Formula	Space group	Case	Functional	Electronic DOS in a window of about ±0.4 eV centered on the Fermi energy [states/eV per atom]
Sr5Ga9	C2/m, No. 12	neutral missing Sr atom (v_{Sr}) (18-fold site), 42-atom cell	r2SCAN+rVV10	0.359